Computed values

formula; symmetry; functional; result
tetragonal LiZn2InSe4; I-42m; derived from AFQMC on cohesion (with the RPA's size correction); correlation part of the cohesive energy 1.17 eV per atom
triclinic BaPu2Cl8; P-1; r2SCAN+rVV10; "mh at 4° to [100] 28 mₑ; hole eff. mass (9° from c) 42 mₑ"
trigonal V3C8O6; P-31m; r2SCAN, for the best-conducting or the mean polarisation; ħω_p of the lowest plasmon (most conductive polarisation or polarisation average) 1.66 eV
tetragonal KLiZnTe2; I-4m2; PET-OMat-S (machine-learned potential); lowest zone-center optical phonon frequency (negative if imaginary) 60.05 1/cm